{"compound": "orthorhombic Ca2Co7P4", "space_group": "Pmn2_1", "method": "r²SCAN", "convex hull distance ΔE_hull [meV/atom]": 45, "cohesive energy (E_coh) [eV atom⁻¹]": 4.52, "D(EF) [per eV per atom]": 0.51, "bare Sommerfeld coefficient [mJ/(mol K²)]": 15.6, "D_calc [g/cm3]": 6.05}
{"compound": "tetragonal Fe3Pt", "space_group": "I4/mmm", "method": "r²SCAN", "convex hull distance ΔE_hull [meV/atom]": 49, "cohesive energy (E_coh) [eV atom⁻¹]": 5.08, "D(EF) [per eV per atom]": 0.51, "bare Sommerfeld coefficient [mJ/(mol K²)]": 4.84, "D_calc [g/cm3]": 11.47, "energy of formation including the spin-orbit interaction [eV atom⁻¹]": -0.155}
{"compound": "monoclinic Zr2Ti4C3S3", "space_group": "C2/c", "method": "r²SCAN", "convex hull distance ΔE_hull [meV/atom]": 39, "cohesive energy (E_coh) [eV atom⁻¹]": 6.58, "D(EF) [per eV per atom]": 0.23, "bare Sommerfeld coefficient [mJ/(mol K²)]": 6.5, "D_calc [g/cm3]": 5.17}
{"compound": "orthorhombic HfGaSi", "space_group": "Cmcm", "method": "r²SCAN", "convex hull distance ΔE_hull [meV/atom]": 42, "cohesive energy (E_coh) [eV atom⁻¹]": 5.15, "D(EF) [per eV per atom]": 0.36, "bare Sommerfeld coefficient [mJ/(mol K²)]": 2.55, "D_calc [g/cm3]": 9.07, "energy of formation including the spin-orbit interaction [eV atom⁻¹]": -0.530}
{"compound": "orthorhombic Ni2Pt5Si", "space_group": "Pbam", "method": "r²SCAN", "convex hull distance ΔE_hull [meV/atom]": 59, "cohesive energy (E_coh) [eV atom⁻¹]": 5.61, "D(EF) [per eV per atom]": 0.45, "bare Sommerfeld coefficient [mJ/(mol K²)]": 8.48, "D_calc [g/cm3]": 16.77, "energy of formation including the spin-orbit interaction [eV atom⁻¹]": -0.293}
{"compound": "orthorhombic Sr2Pd5Ga4", "space_group": "Fmmm", "method": "r²SCAN", "convex hull distance ΔE_hull [meV/atom]": 31, "cohesive energy (E_coh) [eV atom⁻¹]": 3.99, "D(EF) [per eV per atom]": 0.39, "bare Sommerfeld coefficient [mJ/(mol K²)]": 10.2, "D_calc [g/cm3]": 7.55}
{"compound": "orthorhombic ScZr4", "space_group": "Imma", "method": "r²SCAN", "convex hull distance ΔE_hull [meV/atom]": 50, "cohesive energy (E_coh) [eV atom⁻¹]": 5.33, "D(EF) [per eV per atom]": 0.86, "bare Sommerfeld coefficient [mJ/(mol K²)]": 10.10, "D_calc [g/cm3]": 5.82}
{"compound": "tetragonal Co3Rh4", "space_group": "I4/mmm", "method": "r²SCAN", "convex hull distance ΔE_hull [meV/atom]": 60, "cohesive energy (E_coh) [eV atom⁻¹]": 5.10, "D(EF) [per eV per atom]": 0.96, "bare Sommerfeld coefficient [mJ/(mol K²)]": 15.89, "D_calc [g/cm3]": 10.87}
{"compound": "MgIrGa3", "space_group": "P21/m", "method": "r²SCAN", "convex hull distance ΔE_hull [meV/atom]": 107, "cohesive energy (E_coh) [eV atom⁻¹]": 3.80, "D(EF) [per eV per atom]": 0.26, "bare Sommerfeld coefficient [mJ/(mol K²)]": 3.10, "D_calc [g/cm3]": 8.38, "energy of formation including the spin-orbit interaction [eV atom⁻¹]": -0.325}
{"compound": "tetragonal Ti4ZnGa11", "space_group": "P4mm", "method": "r²SCAN", "convex hull distance ΔE_hull [meV/atom]": 16, "cohesive energy (E_coh) [eV atom⁻¹]": 3.60, "D(EF) [per eV per atom]": 0.27, "bare Sommerfeld coefficient [mJ/(mol K²)]": 10.1, "D_calc [g/cm3]": 6.94}
{"compound": "monoclinic TlBaFe2Cl8", "space_group": "C2/m", "method": "r2SCAN+U+rVV10", "convex hull distance ΔE_hull [meV/atom]": 110, "D(EF) [per eV per atom]": 0.71, "bare Sommerfeld coefficient [mJ/(mol K²)]": 20.2, "D_calc [g/cm3]": 3.46, "energy of formation including the spin-orbit interaction [eV atom⁻¹]": -1.476}
{"compound": "hexagonal Ba2AgAuAs2", "space_group": "P-6m2", "method": "r2SCAN+rVV10", "convex hull distance ΔE_hull [meV/atom]": 1, "cohesive energy (E_coh) [eV atom⁻¹]": 3.94, "D(EF) [per eV per atom]": 0.017, "bare Sommerfeld coefficient [mJ/(mol K²)]": 0.24, "D_calc [g/cm3]": 7.44, "energy of formation including the spin-orbit interaction [eV atom⁻¹]": -1.014}